DFT results

Task: estimate the DFT-r2SCAN result for lithium gallium hydride (LiGaH3) in P21/c.
Answer: electron mass (at 21° from a) 0.42 m_e, electron mass (along b) 0.71 m_e and electron mass (along [101]) 3.1 m_e

Q: What does r²SCAN+rVV10 give for PtO2 in Cmce?
A: The electron mass (along a) is 0.77 m_e, the electron mass (along b) is 1.1 m_e and the electron mass (along c) is 1.3 m_e.

Task: estimate the DFT-r2SCAN result for BaPdF6 in R-3.
Answer: electron mass (in the ab plane) 3.4 m_e and electron mass (along c) 7.5 m_e

Q: What does r²SCAN+rVV10 give for Na2ZrBr6 in R-3?
A: The electron mass (in the ab plane) is 3.4 m_e and the electron mass (along c) is 20 m_e.

Q: What does DFT-r2SCAN give for indium aluminum fluoride (InAlF4) in P4/mmm?
A: The electron mass (in the ab plane) is 0.40 m_e and the electron mass (along c) is 2.4 m_e.

Task: estimate the DFT-r2SCAN result for NH4RbSO4 in Pnma.
Answer: electron mass (along c) 0.49 m_e, electron mass (along b) 0.49 m_e and electron mass (along a) 0.53 m_e

Q: What does DFT-r2SCAN give for K2Si4O9 in P63/m?
A: The electron mass (in the ab plane) is 0.49 m_e and the electron mass (along c) is 0.45 m_e.

Q: What does r²SCAN+rVV10 give for RbCrP2Se2S5 in C2?
A: The electron mass (along b) is 1.4 m_e, the electron mass (at 23° from the normal to the ab plane) is 24 m_e and the electron mass (at 11° from [10−1]) is 42 m_e.

Q: What does DFT-r2SCAN give for Cu6GeWSe8 in P63mc?
A: The electron mass (in the ab plane) is 0.17 m_e and the electron mass (along c) is 0.22 m_e.

Task: estimate the DFT-r2SCAN result for intermetallic Ta2RuPdSn2 in I-42d.
Answer: electron mass (in the ab plane) 0.76 m_e and electron mass (along c) 1.4 m_e

Task: estimate the DFT-r2SCAN result for strontium nickel phosphide (SrNi4P6) in C2/c.
Answer: electron mass (at 13° from [101]) 0.16 m_e, electron mass (along b) 0.73 m_e and electron mass (at 23° from a) 0.75 m_e

Q: What does r²SCAN+rVV10 give for C14H16CuN6S2 in Cmc21?
A: The electron mass (along c) is 22 m_e.

Task: estimate the DFT-r2SCAN result for potassium nickel protactinium sulfide (KNiPaS3) in Cmcm.
Answer: electron mass (along a) 4.8 m_e

Task: estimate the DFT-r2SCAN result for copper iron indium selenide (CuFe2InSe4) in I-42m.
Answer: electron mass (in the ab plane) 0.96 m_e and electron mass (along c) 0.60 m_e

Task: estimate the DFT-r2SCAN result for SmB3O6 in C2/c.
Answer: electron mass (along b) 1.4 m_e, electron mass (at 15° from c) 2.3 m_e and electron mass (at 15° from the normal to the bc plane) 8.3 m_e

Q: What does r²SCAN+rVV10 give for BaCdSbCl in P4/nmm?
A: The electron mass (in the ab plane) is 0.13 m_e and the electron mass (along c) is 1.9 m_e.

Q: What does r²SCAN+U give for MnP2O6 in C2/c?
A: The electron mass (at 19° from the normal to the bc plane) is 0.49 m_e, the electron mass (along b) is 0.50 m_e and the electron mass (at 19° from c) is 0.54 m_e.

Task: estimate the DFT-r2SCAN result for AgAsF6 in R-3.
Answer: electron mass (in the ab plane) 0.66 m_e and electron mass (along c) 0.61 m_e

Task: estimate the r²SCAN+U result for rubidium sodium cobalt fluoride (Rb2NaCoF6) in Immm.
Answer: electron mass (along a) 12 m_e

Task: estimate the r²SCAN+U result for strontium manganese fluoride (Sr2MnF6) in P42/mnm.
Answer: electron mass (in the ab plane) 0.56 m_e and electron mass (along c) 0.57 m_e

Q: What does DFT-r2SCAN give for silver zinc fluoride (AgZnF6) in R-3?
A: The electron mass (in the ab plane) is 4.1 m_e and the electron mass (along c) is 2.4 m_e.

Q: What does r²SCAN+rVV10 give for sodium lead plutonium selenide (Na2PbPuSe4) in P2/m?
A: The electron mass (at 8° from [10−1]) is 24 m_e, the electron mass (at 6° from [101]) is 30 m_e and the electron mass (along b) is 32 m_e.

Task: estimate the r²SCAN+rVV10 result for Rb4VTe4 in P42/nmc.
Answer: electron mass (in the ab plane) 4.6 m_e and electron mass (along c) 6.9 m_e

Task: estimate the DFT-r2SCAN result for ErAuO3 in P21/m.
Answer: electron mass (along b) 0.89 m_e, electron mass (at 19° from c) 0.92 m_e and electron mass (at 19° from the normal to the bc plane) 2.2 m_e